Calculated properties

[r2SCAN meta-GGA] TmPt3 in Pm-3m, element: H (remark: 4f levels left out): average H binding energy at interstitial sites = -0.07 eV atom⁻¹, ΔV/V_0 on H insertion = 6.2 %, number of H atoms inserted per formula unit = 1, energy above competing phases after full H insertion = 13 meV atom⁻¹, ΔV per inserted H atom = 4.1 Å³
[r2SCAN meta-GGA] TiRhSi in Pnma: average H binding energy at interstitial sites = 0.01 eV atom⁻¹, ΔV/V_0 on H insertion = 1.3 %, number of H atoms inserted per formula unit = 0.5, energy above competing phases after full H insertion = 16 meV atom⁻¹, avg. E_bind of H inserted into the host = 0.01 eV